LaCoAl4 (101) surface in Pmma, terminated by half a layer of Al over La by r2SCAN → isotropic surface stress f (tensile positive) 1.9 N/m
EuMoO4F (010) surface in P21/c, terminated by O over O by r2SCAN → isotropic surface stress f (tensile positive) 0.5 N/m
tantalum diarsenide (TaAs2) in C2/m, (20-1) surface, terminated by As over As and Ta by r2SCAN → isotropic surface stress f (tensile positive) 1.4 N/m
C40 vanadium disilicide (10-10) surface, terminated by half a layer of V over 2 Si by r2SCAN → isotropic surface stress f (tensile positive) 1.3 N/m
Ca2Zn3Si in Fmmm, (111) surface, ending in 2 Zn over 2 Ca by r2SCAN → isotropic surface stress f (tensile positive) 0.3 N/m
LaPd3S4 (110) surface in Pm-3n, terminated by half a layer of PdS2 over Pd by r2SCAN → isotropic surface stress f (tensile positive) 0.4 N/m
C15 HfW2 (100) surface, terminated by half a layer of W over Hf by r2SCAN → isotropic surface stress f (tensile positive) 3.0 N/m
Sc2S3 in C2/m, (131) surface, ending in Sc2S3 over Sc2S3 by r2SCAN → isotropic surface stress f (tensile positive) 0.9 N/m
TaW3 (101) surface in Immm, terminated by half a layer of W over W and Ta by r2SCAN → isotropic surface stress f (tensile positive) 3.6 N/m
CeSc3(BO3)4 in R32, (01-12) surface, ending in half a plane of O over ScB, half a plane of O and O by r2SCAN+U → isotropic surface stress f (tensile positive) 1.1 N/m
tetragonal calcium chloride (100) surface, terminated by Cl over Ca by r2SCAN+rVV10 → isotropic surface stress f (tensile positive) 0.4 N/m
CrTi3S6 (0001) surface in R-3, terminated by half a layer of Cr over 3 S by r2SCAN → isotropic surface stress f (tensile positive) -0.5 N/m
CaHf2Rh3 (001) surface in P4/mmm, terminated by half a layer of Ca over Rh by r2SCAN → isotropic surface stress f (tensile positive) 1.8 N/m
Sc3Si5 (010) surface in Fdd2, terminated by half a layer of ScSi over Si by r2SCAN → isotropic surface stress f (tensile positive) 1.1 N/m
Y3CoSi3 in C2/m, (20-1) surface, ending in Y over Y and YSi by r2SCAN → isotropic surface stress f (tensile positive) 1.1 N/m
NiVO3 (001) surface in P-1, terminated by Ni over 3 O by r2SCAN+U → isotropic surface stress f (tensile positive) -1.1 N/m
DyNiGa2 (021) surface in Cmcm, terminated by Dy over Ga by r2SCAN → isotropic surface stress f (tensile positive) 2.3 N/m
K2Pb(OH)6 in R-3, (0001) surface, ending in 3 H over 3 O by r2SCAN → isotropic surface stress f (tensile positive) 0.2 N/m
ordered Sn0.5Ge0.5Te (010) surface in Pm, terminated by half a layer of GeTe over SnTe by r2SCAN+rVV10 → isotropic surface stress f (tensile positive) 0.2 N/m
FeGaAl in Pmmm, (001) surface, ending in half a plane of Al over FeGa by r2SCAN → isotropic surface stress f (tensile positive) 1.1 N/m
Y5Ir2In4 in Pbam, (100) surface, ending in Y over In by r2SCAN → isotropic surface stress f (tensile positive) 0.5 N/m
copper monofluorophosphate (CuPO3F) in P-1, (011) surface, terminated by F over O by r2SCAN → isotropic surface stress f (tensile positive) 0.1 N/m
Ba2YFe3O8 (101) surface in P4/mmm, terminated by half a layer of O over O and BaFe by r2SCAN+U → isotropic surface stress f (tensile positive) 1.8 N/m
MnPt4Zn3 in I4/mmm, (001) surface, ending in half a plane of Zn over 2 Pt by r2SCAN → isotropic surface stress f (tensile positive) 0.8 N/m
Cr4GeTe8 (100) surface in F-43m, terminated by 2 Te over Cr2Te2 by r2SCAN+rVV10 → isotropic surface stress f (tensile positive) 0.6 N/m
Ni2ZrSb (10-12) surface in P63/mmc, terminated by Ni over NiZr by r2SCAN → isotropic surface stress f (tensile positive) 2.5 N/m
Cu2AlS3 (010) surface in Imm2, terminated by CuS over AlS by r2SCAN → isotropic surface stress f (tensile positive) 0.2 N/m
Zr5Pb3Sb (11-22) surface in P63/mcm, terminated by Pb over 2 Zr by r2SCAN → isotropic surface stress f (tensile positive) 2.0 N/m
La5Si2Bi2 (110) surface in Cmce, terminated by half a layer of La over La and Si by r2SCAN+rVV10 → isotropic surface stress f (tensile positive) 1.4 N/m
BaCuP in P63/mmc, (0001) surface, ending in half a plane of Ba over CuP by r2SCAN → isotropic surface stress f (tensile positive) 0.8 N/m
Sc2Ge3 in Immm, (101) surface, ending in half a plane of Ge over Sc by r2SCAN → isotropic surface stress f (tensile positive) 1.3 N/m
TeSe2 in C2, (100) surface, ending in Se over Te by r2SCAN+rVV10 → isotropic surface stress f (tensile positive) 0.4 N/m